DFT results

1. europium(II) bromide (P4/n, No. 85): r²SCAN+rVV10 mean Bader basin volume (Eu) 20.8 Å³, mean Bader basin volume (Br) 35.1 Å³
2. Sc4Mn4Si7 (I4/mmm): r2SCAN meta-GGA largest spin moment within a sphere 2.35 μB, best other order less best altermagnet -70 meV per magnetic atom
3. laurionite-type lead hydroxyiodide, S_O center, in equilibrium with the phases into which the crystal would decompose: r²SCAN with HSE06 band edges formation energy with Fermi level at valence band top (charge -2) 7.71 eV
4. K3DyBi2Se6 (C2/m): r²SCAN+rVV10 electrons per atom (filled shells, K 3p) 6.0, band centre from the valence band top (filled shells, K 3p) -13.23 eV, electrons per atom (filled shells, Dy 5d) 1.8, electrons per atom (filled shells, Bi 6s) 2.0, band centre from the valence band top (filled shells, Bi 6s) -9.72 eV, electrons per atom (filled shells, Bi 6p) 2.2
5. B-type dysprosium oxide, V_O center, site 4i at 0.03 0 0.66: HSE06 hybrid DFT (remark: 4f levels left out) transition level above valence band (-1/-2) 5.37 eV, transition level below conduction band (-1/-2) 0.19 eV
6. a-Al0.6Zr0.4O1.7/GaN interface: r²SCAN with hybrid band edges (remark: a learned potential made the glass) hole barrier 1.24 eV
7. BiZn2VO6 (P-1, No. 2), H_i center: r²SCAN with HSE06 band edges zero phonon line (hole capture at charge 0) 3.09 eV, relaxation energy (hole capture at charge 0) 0.78 eV, mean phonon energy (hole capture at charge 0) 77 meV, lower bound on the Huang Rhys factor (hole capture at charge 0) 10.2, classical barrier to nonradiative capture (hole capture at charge 0) 1.70 eV, emission peak if radiative (hole capture at charge 0) 2.31 eV
8. Mg2CuGaSe4 (I-42m, No. 121), +1.6% uniaxial strain along [110]: PET-OMat-S (machine-learned potential) volume 25 Å³ per atom
9. MgAgIn2 (R-3m, No. 166): r2SCAN meta-GGA states at the Fermi level 0.35 per eV per atom
10. TlSe-type InGaSe2 (I4/mcm): r²SCAN+rVV10 electrons per atom (filled shells, Se 4p) 4.4, band centre from the Fermi level (filled shells, Se 4p) -3.31 eV
11. MnGeSe3 (P21/m), at 300 K: r²SCAN+rVV10 frequency below which heat is carried in 100 nm grains (50%) 53 cm-1, frequency below which heat is carried in 100 nm grains (90%) 103 cm-1
12. SrGaTeO5 (C2/c, No. 15): r2SCAN meta-GGA states at Fermi level with spin-orbit coupling 0.08 per eV per atom
13. HfZrBiAs (P-3m1, No. 164): r2SCAN meta-GGA field gradient Vzz (Hf) -5.60 ×10²¹ V/m², field gradient's asymmetry (Hf) 0.00, quadrupole coupling size (Hf) 457 MHz, highest NQR line (Hf) 97.9 MHz, field gradient Vzz (Zr) -1.57 ×10²¹ V/m², field gradient's asymmetry (Zr) 0.00
14. Au4S (Pm, No. 6), no spin: r²SCAN+rVV10 volume 20 Å³ per atom
15. CaCuGa6 (P4/mmm): r2SCAN meta-GGA electrons per atom (filled shells, Cu 3d) 9.7, band centre from the Fermi level (filled shells, Cu 3d) -3.91 eV, electrons per atom (filled shells, Ga 4s) 1.1, band centre from the Fermi level (filled shells, Ga 4s) -6.87 eV, electrons per atom (filled shells, Ga 4p) 2.3, band centre from the Fermi level (filled shells, Ga 4p) -3.79 eV
16. Sr2RhIr (Amm2, No. 38): r2SCAN meta-GGA mean interband ε2 from 800 to 2500 nm 12
17. Fe2VCSn (P4/mmm, No. 123): PET-OMat-S (machine-learned potential) (remark: not the ground state) elastic constant C44 54.14 GPa, Poisson's ratio (Hill average) 0.264, longitudinal speed of sound in a polycrystal 5.225 km/s, transverse speed of sound in a polycrystal 2.961 km/s, elastic Debye temperature 424.1 K
18. ZnGa2SiAs4 (I-42m), P on Si's site: r²SCAN with HSE06 band edges zero phonon line (hole capture at charge 0) 1.22 eV, relaxation energy (hole capture at charge 0) 0.18 eV, mean phonon energy (hole capture at charge 0) 24 meV, lower bound on the Huang Rhys factor (hole capture at charge 0) 7.4, classical barrier to nonradiative capture (hole capture at charge 0) 1.56 eV, emission peak if radiative (hole capture at charge 0) 1.05 eV
19. Li2AgF3 (P-3m1, No. 164), at 4.5 GPa: LAK hole mass (harmonic mean over directions) 2.752 m_e, median energy of the optical transitions 10.96 eV
20. ScNbB3 (Cmcm, No. 63): r²SCAN with the coupling to phonons Sommerfeld coefficient γ in r2SCAN, with any correction for spin-orbit coupling 4.67 mJ/(mol K²)
21. Cu6RhF12 (R-3): HSE06 hybrid DFT sizes of the largest moments within atomic spheres (Cu) 0.44 μB
22. Ba(AsF6)2 (P1), electrons: r²SCAN+SOC highest power factor over relaxation time (300 K) 3.9 ×10¹⁰ W/(m K² s), highest power factor over relaxation time (600 K) 9.8 ×10¹⁰ W/(m K² s), highest power factor over relaxation time (900 K) 15 ×10¹⁰ W/(m K² s)
23. Cs2TlLuF6 (Fm-3m): HSE06 hybrid DFT theoretical least direct gap 6.30 eV, theoretical band gap with spin-orbit coupling 5.76 eV, theoretical least direct gap with spin-orbit coupling 5.88 eV
24. Zn5Al (Cmmm, No. 65): r2SCAN meta-GGA interband ε2 (0.5 eV) 139, interband ε2 (0.75 eV) 32, interband ε2 (1 eV) 13, interband ε2 (1.25 eV) 6.7, interband ε2 (1.5 eV) 4.2, interband ε2 (2 eV) 3.0
25. AgGaAl4S8 (P-42m, No. 111): r2SCAN meta-GGA strongest Raman line 286 cm-1, strongest Raman line percent of area 31, strongest Raman line efficiency 550 ×10⁻⁹ per cm per sr, total Raman efficiency 1800 ×10⁻⁹ per cm per sr, mean electronic permittivity 4.87
26. Ti2W3 (R-3m, No. 166): PBEsol+DMFT largest lasting moment of a d shell in the paramagnet 0.192 μB, largest instantaneous moment of a d shell 1.612 μB, mass enhancement of the quasiparticles 1.119
27. AgGaTeSe (Cc, No. 9), (1 1 0) face, Ag-terminated, with Te beneath, from the bulk band edges: HSE06 hybrid DFT surface electron affinity 4.2 eV
28. Sr2SnSe3F2 (Pnma, No. 62): r2SCAN meta-GGA mean electron effective mass 0.73 electron masses
29. Sc6Se2S (P21/c): HSE06 hybrid DFT theoretical band gap 0.0 eV
30. Rb3AmV2O8 (P-3m1): r²SCAN shifted to the HSE06 gap onset of direct absorption at 1 per μm 3.21 eV, theoretical onset above band gap 0.04 eV, onset of direct absorption at 10 per μm 3.27 eV, direct absorption at 589 nm 0.00 per μm, efficiency of an ideal solar cell 0.5 μm thick by direct absorption 1.5 %
31. iron(II) titanate (Cc, No. 9): HSE06 hybrid DFT sizes of the largest moments within atomic spheres (Fe) 3.41 μB [experiment: FeTiO3 (ilmenite, R-3): ordered moment 4 μB (for Fe)]
32. La6HgGe2S14 (P3, No. 143): r2SCAN meta-GGA energy above hull 0.0 meV/atom, cohesive energy 4.99 eV/atom, density 4.90 g/cm³, formation energy with spin-orbit coupling -1.813 eV/atom